DFT results

## CaPbSO6 [P312]
DFT-PBEsol results
unit cell volume (9 atoms): 111.1 Å³

## RhAgIr6 [P4/mmm]
hybrid DFT (HSE06) results
unit cell volume (Z = 1): 114.0 Å³
volume per atom: 14.25 Å³

## NbSe [P-6m2]
OFR2 results
unit cell volume (2 atoms): 35.10 Å³

## YAu3O3 [I4132]
DFT (r2SCAN) results
unit cell volume (Z = 8): 1124 Å³

## B2 CuTi
DFT (r2SCAN) results
unit cell volume: 28.81 Å³
number of atoms in the cell: 2
volume per atom: 14.41 Å³

## Y2Ag2Te [P-6m2]
MACE-MPA-0 (machine-learned potential) results
unit cell volume: 134.7 Å³
number of atoms in the cell: 5
volume per atom: 26.93 Å³

## Y2BiTe [Imma]
DFT-PBEsol results
unit cell volume: 935.9 Å³
number of formula units Z: 8

## La3Bi5O8Te4 [Cm]
r2SCAN+D4 results
unit cell volume (40 atoms): 834.8 Å³

## Sc2TcSi2 [C2/m]
DFT (r2SCAN) results
unit cell volume (20 atoms): 350.2 Å³

## ZnZr2 [I4/mmm]
PET-OMat-S (machine-learned potential) results
unit cell volume (Z = 2): 123.1 Å³

## B1 ErAs
DFT-PBEsol results
remark: not the ground state
unit cell volume (8 atoms): 187.0 Å³

## BiCuSe2 [Pnma]
r2SCAN+rVV10 results
unit cell volume: 393.0 Å³
number of atoms in the cell: 16

## ZnF2 [P6_222]
CHGNet 0.3.0 (machine-learned potential) results
unit cell volume: 201.2 Å³
number of atoms in the cell: 9

## Fr2KBr3 [P-3m1]
DFT (r2SCAN) results
unit cell volume (Z = 1): 277.3 Å³

## alpha-quartz GeO2
DFT-PBEsol results
unit cell volume (9 atoms): 122.6 Å³
volume per atom: 13.62 Å³

## Li2Ni3SnO8 [C2/m]
r2SCAN+U results
unit cell volume (Z = 2): 284.2 Å³

## PdZn3 [Cmcm]
AM05 results
unit cell volume: 220.6 Å³
number of atoms in the cell: 16

## Pb2MoWO8 [I-4]
PET-OMat-S (machine-learned potential) results
unit cell volume: 375.4 Å³
number of formula units Z: 2

## BiSbS3 [R3m]
DFT (LDA) results
unit cell volume (hexagonal axes): 353.2 Å³
number of atoms in the cell: 15

## Sc3Pt2Mg [P4/mmm]
MS1 results
unit cell volume: 116.3 Å³
number of formula units Z: 1
volume per atom: 19.39 Å³

## CoNi2Ag3Al6 [Pm]
DFT (r2SCAN) results
unit cell volume: 165.9 Å³
number of formula units Z: 1
volume per atom: 13.83 Å³

## PdSe2 [Pnnm]
DFT (r2SCAN) results
unit cell volume (Z = 2): 140.3 Å³

## Ti5TaRh2 [I4/mmm]
DFT (r2SCAN) results
unit cell volume (Z = 2): 252.0 Å³

## TaZn7 [Fm-3m]
DFT (LDA) results
unit cell volume: 437.5 Å³
number of formula units Z: 4

## Cd5S2SeTe2 [I4mm]
DFT (r2SCAN) results
unit cell volume: 513.1 Å³
number of formula units Z: 2
volume per atom: 25.66 Å³

## Pb4GeS4Se [R3m]
DFT-PBEsol results
unit cell volume (hexagonal axes, 30 atoms): 744.9 Å³
volume per atom: 24.83 Å³

## Al [Fm-3m]
hybrid DFT (HSE06) results
unit cell volume: 64.96 Å³
number of atoms in the cell: 4

## AuTe2Cl [Cmcm]
r2SCAN+D4 results
unit cell volume (Z = 4): 437.4 Å³
volume per atom: 27.34 Å³

## NaO [Cmce]
hybrid DFT (HSE06) results
unit cell volume (16 atoms): 206.9 Å³
volume per atom: 12.93 Å³

## SrNi2B2N [I4/mmm]
AM05 results
unit cell volume (12 atoms): 131.9 Å³

## Ag2HfCl6 [P-31c]
r2SCAN+rVV10 results
unit cell volume (Z = 2): 437.9 Å³
volume per atom: 24.33 Å³

## EuRhPt [Imma]
DFT (r2SCAN) results
unit cell volume (Z = 4): 224.8 Å³